Pt₂NiFe₃ (C2/m, no. 12)
functional: DFT (r2SCAN)
hull distance: 82 meV/atom
E_coh per atom: 5.20 eV atom⁻¹
D(E_F): 0.55 per eV per atom
bare Sommerfeld coefficient: 7.74 mJ/(mol K²)
crystallographic density D_x: 12.95 g/cm³
ΔE_f with SOC: -0.189 eV atom⁻¹

Sn₂Rh₄Ni₂B (I4/mmm, no. 139)
functional: DFT (r2SCAN)
hull distance: 9 meV/atom
E_coh per atom: 5.24 eV atom⁻¹
D(E_F): 0.54 per eV per atom
bare Sommerfeld coefficient: 11.43 mJ/(mol K²)
crystallographic density D_x: 10.55 g/cm³
ΔE_f with SOC: -0.373 eV atom⁻¹

Pd₂MgY₂ (P4/mbm, no. 127)
functional: DFT (r2SCAN)
hull distance: 2 meV/atom
E_coh per atom: 4.41 eV atom⁻¹
D(E_F): 0.71 per eV per atom
bare Sommerfeld coefficient: 8.35 mJ/(mol K²)
crystallographic density D_x: 6.19 g/cm³

Ir₂Sr₃Sb₄ (C2/m, no. 12)
functional: r2SCAN+rVV10
hull distance: 118 meV/atom
E_coh per atom: 4.33 eV atom⁻¹
D(E_F): 0.38 per eV per atom
bare Sommerfeld coefficient: 8.10 mJ/(mol K²)
crystallographic density D_x: 7.78 g/cm³
ΔE_f with SOC: -0.739 eV atom⁻¹

SnInSbS (R3m, no. 160)
functional: r2SCAN+rVV10
hull distance: 116 meV/atom
E_coh per atom: 3.25 eV atom⁻¹
D(E_F): 0.007 per eV per atom
bare Sommerfeld coefficient: 0.068 mJ/(mol K²)
crystallographic density D_x: 5.33 g/cm³
ΔE_f with SOC: -0.252 eV atom⁻¹

RhLa₃NTe (P2₁/m, no. 11)
functional: r2SCAN+rVV10
hull distance: 112 meV/atom
E_coh per atom: 5.62 eV atom⁻¹
D(E_F): 0.50 per eV per atom
bare Sommerfeld coefficient: 7.14 mJ/(mol K²)
crystallographic density D_x: 6.12 g/cm³
ΔE_f with SOC: -1.314 eV atom⁻¹

Cu₂La₂AsO₂Te (P4mm, no. 99)
functional: DFT (r2SCAN)
hull distance: 59 meV/atom
E_coh per atom: 5.32 eV atom⁻¹
D(E_F): 0.22 per eV per atom
bare Sommerfeld coefficient: 4.16 mJ/(mol K²)
crystallographic density D_x: 6.83 g/cm³
ΔE_f with SOC: -2.006 eV atom⁻¹

Ti4Bi2P (I4/mcm)
functional: DFT (r2SCAN)
hull distance: 1 meV/atom
E_coh per atom: 4.45 eV atom⁻¹
D(E_F): 0.73 per eV per atom
bare Sommerfeld coefficient: 11.97 mJ/(mol K²)
crystallographic density D_x: 7.98 g/cm³
ΔE_f with SOC: -0.611 eV atom⁻¹

Pt₇Hf (I4/mmm, no. 139)
functional: DFT (r2SCAN)
hull distance: 27 meV/atom
E_coh per atom: 6.36 eV atom⁻¹
D(E_F): 0.91 per eV per atom
bare Sommerfeld coefficient: 17.12 mJ/(mol K²)
crystallographic density D_x: 20.37 g/cm³
ΔE_f with SOC: -0.573 eV atom⁻¹

Y2RhGe2 (P4/mbm)
functional: DFT (r2SCAN)
hull distance: 47 meV/atom
E_coh per atom: 5.27 eV atom⁻¹
D(E_F): 0.44 per eV per atom
bare Sommerfeld coefficient: 5.20 mJ/(mol K²)
crystallographic density D_x: 7.09 g/cm³

TlICl₅ (C2/c, no. 15)
functional: r2SCAN+rVV10
hull distance: 96 meV/atom
E_coh per atom: 2.06 eV atom⁻¹
D(E_F): 0.10 per eV per atom
bare Sommerfeld coefficient: 1.54 mJ/(mol K²)
crystallographic density D_x: 4.00 g/cm³
ΔE_f with SOC: -0.560 eV atom⁻¹

Ga₂Rh₂Mg (P4/mbm, no. 127)
functional: DFT (r2SCAN)
hull distance: 43 meV/atom
E_coh per atom: 4.31 eV atom⁻¹
D(E_F): 0.26 per eV per atom
bare Sommerfeld coefficient: 3.05 mJ/(mol K²)
crystallographic density D_x: 8.18 g/cm³

W₃Ta₂Ti (P4/mmm, no. 123)
functional: DFT (r2SCAN)
hull distance: 84 meV/atom
E_coh per atom: 7.43 eV atom⁻¹
D(E_F): 1.05 per eV per atom
bare Sommerfeld coefficient: 14.82 mJ/(mol K²)
crystallographic density D_x: 16.1 g/cm³
ΔE_f with SOC: -0.011 eV atom⁻¹

ZrMgAs₂ (R3̄m, no. 166)
functional: DFT (r2SCAN)
hull distance: 35 meV/atom
E_coh per atom: 4.26 eV atom⁻¹
D(E_F): 0.17 per eV per atom
bare Sommerfeld coefficient: 1.56 mJ/(mol K²)
crystallographic density D_x: 5.29 g/cm³

GaMgCu₂S₄ (I4̄2m, no. 121)
functional: DFT (r2SCAN)
hull distance: 46 meV/atom
E_coh per atom: 3.83 eV atom⁻¹
D(E_F): 0.62 per eV per atom
bare Sommerfeld coefficient: 11.76 mJ/(mol K²)
crystallographic density D_x: 3.75 g/cm³

Ga₄Pd₂Mg₃ (C2/m, no. 12)
functional: DFT (r2SCAN)
hull distance: 8 meV/atom
E_coh per atom: 3.19 eV atom⁻¹
D(E_F): 0.31 per eV per atom
bare Sommerfeld coefficient: 6.66 mJ/(mol K²)
crystallographic density D_x: 6.18 g/cm³